{"compound": "Tl2CuCl3F", "space_group": "Cmmm", "method": "DFT-r2SCAN", "magnetic moment per atom [μ_B/atom]": 0.00}
{"compound": "NbCrSi", "space_group": "P-62m", "method": "DFT-r2SCAN", "magnetic moment per atom [μ_B/atom]": 0.73}
{"compound": "superfluorous phase B (Mg10Si3O14F4)", "method": "DFT-r2SCAN", "magnetic moment per atom [μ_B/atom]": 0.00}
{"compound": "fergusonite lutetium orthoniobate", "method": "DFT-HSE06", "magnetic moment per atom [μ_B/atom]": 0.00}
{"compound": "EuZnIn12Se7S7", "space_group": "P1", "method": "r²SCAN+rVV10", "remark": "the magnetic order is undecided", "magnetic moment per atom [μ_B/atom]": 0.25}
{"compound": "Ce3Ga3Ge2O10S3", "space_group": "P-62c", "method": "B3LYP", "magnetic moment per atom [μ_B/atom]": 0.14}
{"compound": "La4CoInBi", "space_group": "Cmcm", "method": "DFT-r2SCAN", "magnetic moment per atom [μ_B/atom]": 0.00}
{"compound": "SrOsFeO6", "space_group": "P-31m", "method": "DFT-PBEsol", "remark": "not the ground state; doubtful", "magnetic moment per atom [μ_B/atom]": 0.30}
{"compound": "MgRu6Si5", "space_group": "Immm", "method": "DFT-r2SCAN", "magnetic moment per atom [μ_B/atom]": 0.00}
{"compound": "Cs2MoCl4Br2", "space_group": "I4/mmm", "method": "DFT (LDA)", "magnetic moment per atom [μ_B/atom]": 0.22}
{"compound": "ZrCoAu", "space_group": "Cmcm", "method": "DFT-r2SCAN", "magnetic moment per atom [μ_B/atom]": 0.00}
{"compound": "(100) IrRh2Co4 surface", "space_group": "C2/m", "system": "t_film = 8.5 Å", "method": "DFT-r2SCAN", "magnetic moment per atom [μ_B/atom]": 1.45}
{"compound": "Ni2Pd5Au2", "space_group": "P-1", "method": "DFT-r2SCAN", "magnetic moment per atom [μ_B/atom]": 0.34}
{"compound": "InNbO2F2", "space_group": "Pna2_1", "method": "DFT-HSE06", "magnetic moment per atom [μ_B/atom]": 0.00}
{"compound": "ZrMoTiTe6", "space_group": "R3", "method": "rVV10", "magnetic moment per atom [μ_B/atom]": 0.16}
{"compound": "Pd2RuO6", "space_group": "P4_2/mnm", "method": "DFT-r2SCAN", "magnetic moment per atom [μ_B/atom]": 0.22}